First-principles data

Ni2PdO4 [Cmmm, no. 65], at T = 300 K by r²SCAN+U -> single-grain lattice thermal conductivity κl (a axis, 100 nm grain) 5.9 W/(m·K), lattice thermal conductivity along the b axis within a single 100 nm grain 6.1 W/(m·K), lattice thermal conductivity along the c axis within a single 100 nm grain 18 W/(m·K)
h-YMnO3 [P63cm, no. 185], at T = 300 K by r²SCAN+U -> single-grain lattice thermal conductivity κl (a axis, 100 nm grain) 4.8 W/(m·K), lattice thermal conductivity along the b axis within a single 100 nm grain 4.8 W/(m·K), lattice thermal conductivity along the c axis within a single 100 nm grain 6.8 W/(m·K)
Ba3Al4O9 [P-1, no. 2], at T = 600 K by r²SCAN -> single-grain lattice thermal conductivity κl (a axis, 100 nm grain) 1.1 W/(m·K), lattice thermal conductivity along the b axis within a single 100 nm grain 1.5 W/(m·K), lattice thermal conductivity along the c axis within a single 100 nm grain 1.6 W/(m·K)
SrMoSbO6 [P-31c], at 600 K by r²SCAN+U -> single-grain lattice thermal conductivity κl (a axis, 100 nm grain) 1.9 W/(m·K), lattice thermal conductivity along the b axis within a single 100 nm grain 1.9 W/(m·K), lattice thermal conductivity along the c axis within a single 100 nm grain 1.1 W/(m·K)
BaAl2Te4 [P4/nbm, no. 125], at T = 600 K by r²SCAN+rVV10 -> single-grain lattice thermal conductivity κl (a axis, 100 nm grain) 0.62 W/(m·K), lattice thermal conductivity along the b axis within a single 100 nm grain 0.62 W/(m·K), lattice thermal conductivity along the c axis within a single 100 nm grain 1.2 W/(m·K)
LiNd2OsO6 [P21/c], at 600 K by r²SCAN -> single-grain lattice thermal conductivity κl (a axis, 100 nm grain) 1.7 W/(m·K), lattice thermal conductivity along the b axis within a single 100 nm grain 1.5 W/(m·K), lattice thermal conductivity along the c axis within a single 100 nm grain 1.8 W/(m·K)
Ni7PtSi8 [P-1], at 300 K by r²SCAN (remark: metallic, and in good metals electrons carry most of the heat; the lattice part leaves out scattering by electrons, so may be too high) -> single-grain lattice thermal conductivity κl (a axis, 100 nm grain) 3.2 W/(m·K), lattice thermal conductivity along the b axis within a single 100 nm grain 3.2 W/(m·K), lattice thermal conductivity along the c axis within a single 100 nm grain 3.0 W/(m·K)
BaCa2F6 [C2/m, no. 12], at T = 300 K by r²SCAN -> single-grain lattice thermal conductivity κl (a axis, 100 nm grain) 1.1 W/(m·K), lattice thermal conductivity along the b axis within a single 100 nm grain 1.8 W/(m·K), lattice thermal conductivity along the c axis within a single 100 nm grain 1.2 W/(m·K)
MnZrTe3 [P21/m, no. 11], at T = 300 K by r²SCAN+rVV10 -> single-grain lattice thermal conductivity κl (a axis, 100 nm grain) 0.86 W/(m·K), lattice thermal conductivity along the b axis within a single 100 nm grain 1.7 W/(m·K), lattice thermal conductivity along the c axis within a single 100 nm grain 1.5 W/(m·K)
MnHf(AsO4)2 [I-4m2, no. 119], at T = 600 K by r²SCAN+U -> single-grain lattice thermal conductivity κl (a axis, 100 nm grain) 2.8 W/(m·K), lattice thermal conductivity along the b axis within a single 100 nm grain 2.8 W/(m·K), lattice thermal conductivity along the c axis within a single 100 nm grain 3.4 W/(m·K)
CdZn2S3 [Cc, no. 9], at T = 300 K by r²SCAN -> single-grain lattice thermal conductivity κl (a axis, 100 nm grain) 4.2 W/(m·K), lattice thermal conductivity along the b axis within a single 100 nm grain 3.6 W/(m·K), lattice thermal conductivity along the c axis within a single 100 nm grain 4.1 W/(m·K)
AgTaWO6 [R3, no. 146], at T = 600 K by r²SCAN -> single-grain lattice thermal conductivity κl (a axis, 100 nm grain) 2.6 W/(m·K), lattice thermal conductivity along the b axis within a single 100 nm grain 2.6 W/(m·K), lattice thermal conductivity along the c axis within a single 100 nm grain 2.5 W/(m·K)